Formula & Symmetry & Functional & Result \\
\hline
GeSc$_2$Te$_4$ & I$\bar{4}$m2, no. 119 & PET-OMAD-S (machine-learned potential) & conventional cell volume 391.8 Å³; number of atoms in the cell 14 \\
MnFe$_3$Si$_4$ (manganese iron silicide) & R3, no. 146 & GGA-PBEsol & conventional cell volume (hexagonal axes) 259.1 Å³; number of formula units Z 3 \\
Bi$_2$S$_3$Sn$_2$Te$_2$ & Cm, no. 8 & AM05 & conventional cell volume (18 atoms) 540.5 Å³ \\
pyrophanite (MnO$_3$Ti) & - & r2SCAN0 & conventional cell volume (hexagonal axes, Z = 6) 321.3 Å³ \\
Sc2Te3 & P21/m & r2SCAN+rVV10 & conventional cell volume (Z = 2) 300.4 Å³ \\
Bi$_3$S$_5$ (bismuth sulfide) & C2/m, no. 12 & r2SCAN+rVV10 & conventional cell volume 825.9 Å³; number of formula units Z 4 \\
Rb$_2$KGa$_3$F$_{12}$ (rubidium potassium gallium fluoride) & R$\bar{3}$m, no. 166 & r2SCAN meta-GGA & conventional cell volume (hexagonal axes, 54 atoms) 827.3 Å³ \\
B2 YZn & Pm-3m & DFT-LDA & conventional cell volume (2 atoms) 41.94 Å³ \\
Mg4SSe3 & P3m1 & PET-OMat-S (machine-learned potential) & conventional cell volume 207.5 Å³; number of atoms in the cell 8 \\
SrCdO2 & P4/mmm & PET-OMat-S (machine-learned potential) & conventional cell volume (4 atoms) 62.73 Å³ \\
AsIn$_3$P$_2$ & Imm2, no. 44 & PET-OMAD-S (machine-learned potential) & conventional cell volume 315.6 Å³; number of atoms in the cell 12 \\
LaY2RhPd2Si3 & Amm2 & MACE-MPA-0 (machine-learned potential) & conventional cell volume 351.2 Å³; number of formula units Z 2; volume per atom 19.51 Å³ \\
As$_2$HKO$_6$ & P2$_1$/c, no. 14 & PET-OMat-S (machine-learned potential) & conventional cell volume 568.7 Å³; number of formula units Z 4; volume per atom 14.22 Å³ \\
ScInGa2S6 & P-3m1 & GGA-PBEsol & conventional cell volume 207.9 Å³; number of formula units Z 1 \\
Sr3Ca2YAlSn5O18 & P21 & HSE06 hybrid DFT & conventional cell volume (60 atoms) 744.6 Å³ \\
Mg$_2$Os$_2$P (magnesium osmium phosphide) & P4/mbm, no. 127 & HSE06 hybrid DFT & conventional cell volume 159.3 Å³; number of atoms in the cell 10 \\